Simulation summary

PtCoO2(01-12)/LaInO3(001) by r2SCAN+rVV10 with HSE06 band edges (remark: this method failed a lab check: a barrier's change between two metals on one substrate) => Schottky barrier Φn 2.10 eV, Schottky barrier Φp 2.25 eV
Co(0001) on LiCl(110) (rock salt structure) by r2SCAN+rVV10 with HSE06 band edges => Schottky barrier Φn 3.56 eV
ScIr/β-Ga2O3(001) Schottky contact by r2SCAN with HSE06 band edges (remark: this method failed its lab check) => Schottky barrier Φn -0.15 eV, Schottky barrier Φp 4.33 eV
YP(100)/KLaTe2(01-12) by r2SCAN+rVV10 with HSE06 band edges (remark: this method failed a lab check: a barrier's change between two metals on one substrate) => Schottky barrier Φn 0.129 eV, Schottky barrier Φp 1.83 eV
ScB12 on Si(111) by r2SCAN with HSE06 band edges (remark: this method failed its lab check) => Schottky barrier Φn 0.08 eV, Schottky barrier Φp 1.04 eV
Rh(110)/InSb(110) by r2SCAN+rVV10 with HSE06 band edges (remark: this method failed a lab check: a barrier's change between two metals on one substrate) => Schottky barrier Φn -0.14 eV, Schottky barrier Φp 0.23 eV
Ag(111)/YTaO4(010) by r2SCAN+rVV10 with HSE06 band edges (remark: this method failed a lab check: a barrier's change between two metals on one substrate) => Schottky barrier Φn 0.981 eV, Schottky barrier Φp 4.65 eV
ScNi2/GaP(100) Schottky contact by r2SCAN with HSE06 band edges (remark: this method failed its lab check) => Schottky barrier Φn 1.02 eV, Schottky barrier Φp 1.22 eV
Rh2Ge/c-BN(001) Schottky contact by r2SCAN with HSE06 band edges (remark: this method failed its lab check) => Schottky barrier Φn 3.71 eV, Schottky barrier Φp 2.07 eV
SrTl(100)/LaYO3(100) by r2SCAN+rVV10 with HSE06 band edges (remark: this method failed a lab check: a barrier's change between two metals on one substrate) => Schottky barrier Φn 1.45 eV, Schottky barrier Φp 4.91 eV
Cr2AlC(0001)/hexagonal CdSe(10-10) by r2SCAN+rVV10 with HSE06 band edges (remark: this method failed a lab check: a barrier's change between two metals on one substrate) => Schottky barrier Φn 0.268 eV, Schottky barrier Φp 1.19 eV
In/Ga2AsP(001) Schottky contact by r2SCAN with HSE06 band edges (remark: this method failed a lab check: a barrier's change between two contacts on one III–V crystal; this method failed a lab check: a barrier's change between two nitrides or other such compounds on Si or Ge) => Schottky barrier Φn 1.33 eV, Schottky barrier Φp 0.47 eV
NiTe2(0001)/LaCuOS(001) by r2SCAN+rVV10 with HSE06 band edges (remark: this method failed a lab check: a barrier's change between two metals on one substrate) => Schottky barrier Φn 2.23 eV, Schottky barrier Φp 0.625 eV
Ir(110)/La2TiO5(001) by r2SCAN+rVV10 with HSE06 band edges (remark: this method failed a lab check: a barrier's change between two metals on one substrate) => Schottky barrier Φn 1.94 eV, Schottky barrier Φp 3.16 eV
TiSi(001)/HfSe3(001) by r2SCAN+rVV10 with HSE06 band edges (remark: this method failed a lab check: a barrier's change between two metals on one substrate) => Schottky barrier Φn 0.156 eV, Schottky barrier Φp 0.671 eV
C2/m CuAl(11-2) on Pnma LaAsTe(101) by r2SCAN+rVV10 with HSE06 band edges (remark: this method failed a lab check: a barrier's change between two metals on one substrate) => Schottky barrier Φn 0.09 eV
CuZn(110) on NaTaO3(001) (orthorhombic perovskite structure) by r2SCAN+rVV10 with HSE06 band edges => Schottky barrier Φn 0.203 eV
C2/c Cu6Sn5(100) on I-42d SiO2(100) by r2SCAN+rVV10 with HSE06 band edges (remark: this method failed a lab check: a barrier's change between two metals on one substrate) => Schottky barrier Φn 3.22 eV, Schottky barrier Φp 4.60 eV
YGe/diamond(110) Schottky contact by r2SCAN with HSE06 band edges (remark: this method failed its lab check) => Schottky barrier Φn 4.36 eV, Schottky barrier Φp 0.94 eV
Al2O3(01−12) (corundum type)/Sb(0001) interface by r2SCAN+rVV10 with HSE06 band edges => Schottky barrier Φn 4.83 eV
P4/mmm NbRu(101) on Ia-3 Mg3P2(110) by r2SCAN+rVV10 with HSE06 band edges (remark: this method failed a lab check: a barrier's change between two metals on one substrate) => Schottky barrier Φn 0.11 eV, Schottky barrier Φp 2.12 eV
Ir(001) on NaTaO3(120) (orthorhombic perovskite structure) by r2SCAN+rVV10 with HSE06 band edges => Schottky barrier Φn 0.57 eV
orthorhombic perovskite-structured LaScO3(100)/In(101) interface by r2SCAN+rVV10 with HSE06 band edges => Schottky barrier Φn 2.12 eV
PtTe2/GaTe monolayer by r2SCAN+rVV10 with HSE06 band edges (remark: this method failed a lab check: a barrier's change between two contacts, against spectra) => Schottky barrier Φn 0.814 eV, Schottky barrier Φp 1.31 eV
Ni(111) on TiO2-ended SrTiO3(001) (cubic perovskite structure) by r2SCAN+rVV10 with HSE06 band edges => Schottky barrier Φn 0.46 eV
NbN on Cd2SeTe(001) by r2SCAN with HSE06 band edges (remark: this method failed a lab check: a barrier's change between two contacts on one III–V crystal; this method failed a lab check: a barrier's change between two nitrides or other such compounds on Si or Ge) => Schottky barrier Φn 0.213 eV, Schottky barrier Φp 0.883 eV
ScSi/Ge(100) Schottky contact by r2SCAN with HSE06 band edges => Schottky barrier Φn 0.38 eV, Schottky barrier Φp 0.27 eV
Ca-terminated orthorhombic perovskite-structured CaTiO3(010)/W(110) interface by r2SCAN+rVV10 with HSE06 band edges => Schottky barrier Φn 0.27 eV
As(01-12)/PtTe2 monolayer by r2SCAN+rVV10 with HSE06 band edges (remark: this method failed a lab check: a barrier's change between two contacts, against spectra) => Schottky barrier Φn 0.549 eV, Schottky barrier Φp 0.102 eV
In(110)/YAlO3(100) by r2SCAN+rVV10 with HSE06 band edges (remark: this method failed a lab check: a barrier's change between two metals on one substrate) => Schottky barrier Φn 2.79 eV, Schottky barrier Φp 4.57 eV
Rh(111)/YAlO3(110), coincidence cell 3 by r2SCAN+rVV10 with HSE06 band edges (remark: this method failed a lab check: a barrier's change between two metals on one substrate) => Schottky barrier Φn 3.92 eV, Schottky barrier Φp 3.43 eV
monolayer WSi2N4 on Sc(10-10) by r2SCAN+rVV10 with HSE06 band edges (remark: this method failed a lab check: a barrier's change between two contacts, against spectra) => Schottky barrier Φn 0.059 eV, Schottky barrier Φp 2.635 eV